Simulation summary

| compound | space group | case | method | Seebeck coefficient calculated with AMSET at 600 K and a hole concentration of 10¹⁹ cm⁻³ [μV K⁻¹] | p-type PF_max (AMSET, 600 K) [μW/(cm K²)] | maximum p-type power factor along the best axis at 600 K from AMSET [μW/(cm K²)] | p-type power factor anisotropy at 600 K (AMSET, best-axis peak over worst-axis value at the same doping) | peak p-type ZT at 600 K with an assumed lattice thermal conductivity |
|---|---|---|---|---|---|---|---|---|
| C3Lu3Y | R3c | temperature: 600, bands: hse06, carriers: holes, doping: 19 | AMSET without the carriers' screening of phonons (r²SCAN's bands fitted to HSE06's, with spin-orbit coupling) | 293 | 14.6 | 15.0 | 1.1 | 0.48 |